With DFT-r2SCAN, we obtain for CuInMg6 (I4/mmm, #139) a 11 component of the elastic stiffness tensor in Voigt notation of 68.1 GPa, a 12 component of the elastic stiffness tensor in Voigt notation of 24.7 GPa, a 13 component of the elastic stiffness tensor in Voigt notation of 44.7 GPa, a 33 component of the elastic stiffness tensor in Voigt notation of 54.8 GPa, a 44 component of the elastic stiffness tensor in Voigt notation of 30.0 GPa and a 66 component of the elastic stiffness tensor in Voigt notation of 26.4 GPa.
With DFT-r2SCAN, we obtain for BaCaH2O8P2 (P21/c, #14) a 46 component of the elastic stiffness tensor in Voigt notation of -3.9 GPa.
With r2SCAN+rVV10, we obtain for AsCaLaS (R3m, #160) a 11 component of the elastic stiffness tensor in Voigt notation of 116 GPa, a 12 component of the elastic stiffness tensor in Voigt notation of 34.9 GPa, a 13 component of the elastic stiffness tensor in Voigt notation of 40.0 GPa, a 33 component of the elastic stiffness tensor in Voigt notation of 95.3 GPa, a 44 component of the elastic stiffness tensor in Voigt notation of 45.5 GPa and a 14 component of the elastic stiffness tensor in Voigt notation of 9.0 GPa.
With r2SCAN+rVV10, we obtain for C3H5NO3 (P21/c, #14) a 44 component of the elastic stiffness tensor in Voigt notation of 10.6 GPa, a 55 component of the elastic stiffness tensor in Voigt notation of 4.3 GPa, a 66 component of the elastic stiffness tensor in Voigt notation of 6.6 GPa, a 15 component of the elastic stiffness tensor in Voigt notation of -0.4 GPa, a 25 component of the elastic stiffness tensor in Voigt notation of 0.6 GPa and a 35 component of the elastic stiffness tensor in Voigt notation of -0.2 GPa.
With DFT-r2SCAN, we obtain for Ga4Sc2Ti3 (P21/c, #14) a 11 component of the elastic stiffness tensor in Voigt notation of 174 GPa, a 12 component of the elastic stiffness tensor in Voigt notation of 84.7 GPa, a 13 component of the elastic stiffness tensor in Voigt notation of 50.4 GPa, a 22 component of the elastic stiffness tensor in Voigt notation of 170 GPa, a 23 component of the elastic stiffness tensor in Voigt notation of 60.5 GPa and a 33 component of the elastic stiffness tensor in Voigt notation of 199 GPa.
Calculations on LiMo6S8 (R-3, #148) with DFT-r2SCAN yield a 15 component of the elastic stiffness tensor in Voigt notation of 0.2 GPa.
With DFT-r2SCAN, we obtain for Ge2Mg8Rh (C2/m, #12) a 46 component of the elastic stiffness tensor in Voigt notation of -6.4 GPa.
With DFT-r2SCAN, we obtain for C2Sc4Se (Cmcm, #63) a 11 component of the elastic stiffness tensor in Voigt notation of 257 GPa, a 12 component of the elastic stiffness tensor in Voigt notation of 59.9 GPa, a 13 component of the elastic stiffness tensor in Voigt notation of 56.2 GPa, a 22 component of the elastic stiffness tensor in Voigt notation of 195 GPa, a 23 component of the elastic stiffness tensor in Voigt notation of 81.0 GPa and a 33 component of the elastic stiffness tensor in Voigt notation of 198 GPa.
With DFT-r2SCAN, we obtain for InMn8Ti3 (Cm, #8) a 46 component of the elastic stiffness tensor in Voigt notation of -0.7 GPa.
Calculations on MgRh2Si (P4/mmm, #123) with DFT-r2SCAN yield a 11 component of the elastic stiffness tensor in Voigt notation of 330 GPa, a 12 component of the elastic stiffness tensor in Voigt notation of 93.2 GPa, a 13 component of the elastic stiffness tensor in Voigt notation of 143 GPa, a 33 component of the elastic stiffness tensor in Voigt notation of 138 GPa, a 44 component of the elastic stiffness tensor in Voigt notation of 83.0 GPa and a 66 component of the elastic stiffness tensor in Voigt notation of 78.5 GPa.
With DFT-r2SCAN, we obtain for Ca3Mg7Ga4 (C2/m) a 11 component of the elastic stiffness tensor in Voigt notation of 80.5 GPa, a 12 component of the elastic stiffness tensor in Voigt notation of 25.7 GPa, a 13 component of the elastic stiffness tensor in Voigt notation of 20.3 GPa, a 22 component of the elastic stiffness tensor in Voigt notation of 85.0 GPa, a 23 component of the elastic stiffness tensor in Voigt notation of 29.1 GPa and a 33 component of the elastic stiffness tensor in Voigt notation of 71.4 GPa.
Calculations on CoIn5Yb (P4/mmm, #123) with DFT-r2SCAN yield a 11 component of the elastic stiffness tensor in Voigt notation of 118 GPa, a 12 component of the elastic stiffness tensor in Voigt notation of 28.9 GPa, a 13 component of the elastic stiffness tensor in Voigt notation of 44.3 GPa, a 33 component of the elastic stiffness tensor in Voigt notation of 113 GPa, a 44 component of the elastic stiffness tensor in Voigt notation of 37.9 GPa and a 66 component of the elastic stiffness tensor in Voigt notation of 41.0 GPa.